DFT results

AlAs(110) with a PbSe(100) overlayer; r²SCAN+rVV10 with HSE06 band edges; VBM of the film relative to the substrate: 0.53 eV
BAs(110) with an AlF₃(011̄2) overlayer; r²SCAN+rVV10 with HSE06 band edges; VBM of the film relative to the substrate: -7.47 eV; CBM of the film relative to the substrate: 1.52 eV